HfMnPt₂ in P4/mmm was studied in r2SCAN, where its net magnetic moment equals 4.2 μB/formula unit. marinite Li₂Fe(SO₄)₂ was studied in r2SCAN+U, where its net magnetic moment equals 0.00 μB/formula unit.